DFT results

BaMg3Al2Ge2O10Cl2 (C2, #5)
functional: DFT (r2SCAN)
net magnetic moment per formula unit: 0.00 μB

Mg4Si (P-42_1c, #114)
functional: DFT (r2SCAN)
magnetic moment per formula unit: 0.00 μB

CsPbCo2Cl8 (R-3, #148)
functional: r2SCAN+U+rVV10
net moment: 6.71 μB per formula unit

Pt3Hg2Bi2 (Cmcm, #63)
functional: DFT (r2SCAN)
net magnetic moment per formula unit: 0.00 μB

CoPtNi2 (P4mm, #99)
functional: vdW-DF
remark: another spin order may be lower
magnetic moment: 3.32 μB/formula unit

Ba8Mg2In (C2/m, #12)
functional: DFT (r2SCAN)
net moment: 2.78 μB/formula unit

Zr4NbMoC2N2 (Pmma, #51)
functional: DFT (r2SCAN)
magnetic moment per formula unit: 0.00 μB

manganese aluminum boride MAB phase (Cmmm, #65)
functional: DFT (r2SCAN)
remark: other calculations of this phase find no net moment
total magnetic moment: 0.95 μB/formula unit

RbAgTcCl6 (P-31c, #163)
functional: r2SCAN+rVV10
net magnetic moment per formula unit: 0.00 μB

Zr2NbMn8Al (P3m1, #156)
functional: DFT (r2SCAN)
remark: doubtful; another spin order may be lower
magnetic moment: 7.79 μB per formula unit

W3Co3Pt2 (Pmm2)
functional: DFT-PBEsol
remark: another spin order may be lower
magnetic moment: 4.27 μB/formula unit

silica (SiO2) (Pna2_1, #33)
functional: r2SCAN+rVV10
total spin moment: 0.00 μB/formula unit